Simulation summary

Hf2Zr3Fe2 in C2/m
functional: DFT-r2SCAN
net magnetic moment: 0.00 μB per formula unit

KPd2O3 in R-3m
functional: HSE06+D3
net magnetic moment: 0.00 μB per formula unit

Ru2WO6 in P2_1/c
functional: r2SCAN+U
net magnetic moment: 0.00 μB per formula unit

Fe2RhPdAl4 in R-3m
functional: r2SCAN+rVV10
net magnetic moment: 0.00 μB per formula unit

MnIrAl2 in P4/mmm
functional: DFT-r2SCAN
net magnetic moment: 2.52 μB per formula unit

VSi2C2Sn in P3m1
functional: DFT-PBEsol
remark: another spin order may be lower
net magnetic moment: 1.94 μB per formula unit

MnFe2PtPd2 in P4mm
functional: DFT-r2SCAN
net magnetic moment: 0.00 μB per formula unit

CoNi5Al in I4mm
functional: DFT-r2SCAN
remark: another spin order may be lower
net magnetic moment: 4.51 μB per formula unit

SrEuZn2O2S2 in P3m1
functional: DFT-r2SCAN
net magnetic moment: 6.98 μB per formula unit

MgZn2-type UNi2
functional: DFT-r2SCAN
remark: the magnetic order is undecided
net magnetic moment: 0.00 μB per formula unit

NaEuSn in P6_3mc
functional: PBE+U
remark: another spin order may be lower
net magnetic moment: 7.42 μB per formula unit

SrCaRuCuO6 in R3
functional: DFT-HSE06
remark: doubtful; another spin order may be lower
net magnetic moment: 1.0 μB per formula unit